Calculated properties

Be2H2O in I-4m2 by r2SCAN → cell volume V 79.70 Å³, number of atoms in the cell 10
hexagonal ErSi<sub>2</sub> by r2SCAN → cell volume V 55.47 Å³, number of atoms in the cell 3, volume per atom 18.49 Å³
palladium platinum sulfide PdPtS<sub>2</sub> in P-3m1, no. 164 by SevenNet-0 (machine-learned potential) → cell volume V 66.86 Å³, number of formula units Z 1
TaGa<sub>3</sub> intermetallic in I4/mmm, no. 139 by LDA → cell volume V 120.0 Å³, number of formula units Z 2
TiAl2 in Cmmm by PBE → cell volume V (12 atoms) 191.6 Å³
rhenium molybdenum oxide Re<sub>3</sub>MoO<sub>12</sub> in P4/mmm, no. 123 by MACE-MPA-0 (machine-learned potential) → cell volume V 220.6 Å³, number of atoms in the cell 16
In3Se2S2 in C2/m by LDA → cell volume V 320.7 Å³, number of atoms in the cell 14
Y<sub>4</sub>Ru<sub>3</sub>Pd intermetallic in P4/mmm, no. 123 by r²SCAN+SOC → cell volume V 159.1 Å³, number of formula units Z 1
NaTa3Ir3CuSnGeSb2 in R3m by r2SCAN → cell volume V (hexagonal axes) 702.0 Å³, number of formula units Z 3
Ge1 Si1 Ti1 in C2/c, no. 15 by PET-OMAD-S (machine-learned potential) → cell volume V 175.5 Å³, number of formula units Z 4
Ti5W4 in P-3m1 by HSE06 → cell volume V (9 atoms) 146.0 Å³, volume per atom 16.22 Å³
potassium zirconium oxide K<sub>2</sub>Zr<sub>3</sub>O<sub>7</sub> in P2<sub>1</sub>/m, no. 11 by r²SCAN+rVV10 → cell volume V (24 atoms) 378.5 Å³, volume per atom 15.77 Å³
Co₃ErC₄ in P6₃/m, hexagonal by PBE → cell volume V 163.5 Å³, number of atoms in the cell 16, volume per atom 10.22 Å³
magnesium mercury zinc oxide Mg<sub>7</sub>Hg<sub>8</sub>ZnO<sub>16</sub> in C2/m, no. 12 by r²SCANh → cell volume V 848.0 Å³, number of formula units Z 2, volume per atom 13.25 Å³
N9 Nb1 Si2 Sr7 in P2<sub>1</sub>/m, no. 11 by r2SCAN → cell volume V 623.6 Å³, number of formula units Z 2
Ge1 La5 S4 in I4/m, no. 87 by r²SCAN+rVV10 → cell volume V 527.6 Å³, number of formula units Z 2, volume per atom 26.38 Å³
Ba<sub>2</sub>TlBi intermetallic in Fm-3m, no. 225 by r2SCAN → cell volume V 629.6 Å³, number of formula units Z 4
strontium copper silicide SrCuSi in P6<sub>3</sub>/mmc, no. 194 by r²SCAN-L → cell volume V (Z = 2) 135.8 Å³
F1 K1 Mo1 O2 in P3<sub>1</sub>21, no. 152 by r²SCAN+rVV10 → cell volume V (15 atoms) 194.4 Å³, volume per atom 12.96 Å³
hafnium vanadium chromium nitride HfVCr<sub>2</sub>N<sub>2</sub> in Amm2, no. 38 by r2SCAN (remark: doubtful) → cell volume V (12 atoms) 140.8 Å³
ordered In<sub>0.375</sub>Ga<sub>0.125</sub>Al<sub>0.5</sub>N in P1, no. 1 by SevenNet-l3i5+D3(BJ) (machine-learned potential) → cell volume V (16 atoms) 198.0 Å³
BaAgGa<sub>3</sub> intermetallic in I4mm, no. 107 by MS1 → cell volume V 229.5 Å³, number of formula units Z 2
aluminum antimonide AlSb in Pa-3, no. 205 by PBEsol → cell volume V (16 atoms) 424.8 Å³
PbTiO2Te in Pmm2 by SevenNet-l3i5 (machine-learned potential) → cell volume V (Z = 1) 108.0 Å³, volume per atom 21.60 Å³